DFT results

rhodium(III) bromide (space group P-31c, trigonal); r2SCAN+rVV10; unit cell volume: 411.7 Å³; number of atoms in the cell: 16; volume per atom: 25.73 Å³
Ge2Sn (space group P3m1, trigonal); PBEsol; unit cell volume (6 atoms): 160.3 Å³
Ge5La3 (space group Fdd2, orthorhombic); r2SCAN; unit cell volume: 1606 Å³; number of atoms in the cell: 64
L12 FePt3; r2SCAN; unit cell volume (Z = 1): 58.60 Å³; volume per atom: 14.65 Å³
Au3SrZn2 (space group P6/mmm, hexagonal); PBEsol; unit cell volume: 117.0 Å³; number of atoms in the cell: 6
AgGaMg2SSe3 (space group Cm, monoclinic); PBEsol; unit cell volume (16 atoms): 388.2 Å³; volume per atom: 24.26 Å³
Hf6SiZn23 (space group Fm-3m, cubic); r2SCAN; unit cell volume (120 atoms): 1817 Å³
NbP2Ta (space group P3m1, trigonal); r2SCAN; unit cell volume (12 atoms): 236.9 Å³
Cu2GaLi (space group Fm-3m, cubic); r2SCAN; unit cell volume: 197.1 Å³; number of atoms in the cell: 16
InLaN4Sc2 (space group I4/mmm, tetragonal); PET-OMAD-S (machine-learned potential); unit cell volume: 214.4 Å³; number of formula units Z: 2; volume per atom: 13.40 Å³
KN2Nb (space group Fd-3m, cubic); mBEEF; unit cell volume (32 atoms): 679.9 Å³; volume per atom: 21.25 Å³
C5Cr8P3 (space group C2, monoclinic); r2SCAN; unit cell volume (32 atoms): 303.2 Å³; volume per atom: 9.474 Å³
CGaTi3 (space group C2/m, monoclinic); PBEsol; unit cell volume: 277.8 Å³; number of formula units Z: 4
ZrPSe (space group Immm); r2SCAN; unit cell volume (12 atoms): 232.7 Å³
SrFe2O4 (space group Cmc21); HSE06; unit cell volume (56 atoms): 801.9 Å³
Al3Ca3CuSi2 (space group P-62m, hexagonal); OFR2; unit cell volume: 176.1 Å³; number of formula units Z: 1; volume per atom: 19.56 Å³
Mg4Rh3Sb (space group Im-3m); r2SCAN; unit cell volume: 261.0 Å³; number of atoms in the cell: 16
CeLaFe4 (space group F-43m); PBEsol (remark: doubtful); unit cell volume (Z = 4): 368.0 Å³
CdMgSe2 (space group Amm2, orthorhombic); HSE06; unit cell volume: 466.5 Å³; number of formula units Z: 4; volume per atom: 29.15 Å³
Co2Cs3O5 (space group Cm, monoclinic); r2SCAN+U; unit cell volume (Z = 2): 482.6 Å³; volume per atom: 24.13 Å³
NiOZr3 (space group Cmcm, orthorhombic); r2SCAN; unit cell volume: 320.6 Å³; number of formula units Z: 4; volume per atom: 16.03 Å³
BCLa4Pd2Zn2 (space group I4/mmm, tetragonal); PBEsol; unit cell volume (20 atoms): 448.5 Å³; volume per atom: 22.42 Å³
AsCa2Cl (space group P3m1, trigonal); PBE+D3; unit cell volume (Z = 1): 119.1 Å³
Ca3GaPt2 (space group Fd-3m, cubic); PBEsol; unit cell volume: 2087 Å³; number of atoms in the cell: 96
YCd2SbO6 (space group R3); SevenNet-l3i5+D3(BJ) (machine-learned potential); unit cell volume (hexagonal axes, 30 atoms): 403.0 Å³
HfNb (space group P21/m); PBE; unit cell volume (4 atoms): 80.50 Å³
MgO3Zn2 (space group C222, orthorhombic); rigid-ion Morse (force field); unit cell volume (24 atoms): 283.4 Å³
PdPtScSn (space group F-43m, cubic); r2SCAN+SOC; unit cell volume: 280.4 Å³; number of formula units Z: 4
Ge2Te5V2 (space group P-3m1, trigonal); rev-vdW-DF2; unit cell volume: 231.8 Å³; number of formula units Z: 1
CePt (space group Cmcm); r2SCAN+rVV10; unit cell volume (8 atoms): 189.1 Å³
Br3FrV (space group P63/mmc, hexagonal); r2SCAN+U+rVV10; unit cell volume (10 atoms): 318.2 Å³
NiPd8RuV2 (space group C2/m, monoclinic); PBEsol; unit cell volume (24 atoms): 329.9 Å³